First-principles data

Formula & Symmetry & Method & Raman scattering efficiency of the most intense mode [×10⁻⁹ per cm per sr] & Raman efficiency (total) [×10⁻⁹ per cm per sr] \\
\hline
Fe7 Pt1 & #229 & r²SCAN & 0 & 0 \\